First-principles data

Formula  Symmetry  Method  Cell parameter a [Å]  b-axis length [Å]  Lattice parameter c [Å]  Density ρ [g/cc]  Mean nearest-neighbour (NN) spacing [Å]  Average bond length from P to its 4 closest atoms [Å]
ordered Ga0.25In0.75P0.75As0.25  Pm  r2SCAN  7.160  4.124  7.176  4.839  2.476  2.520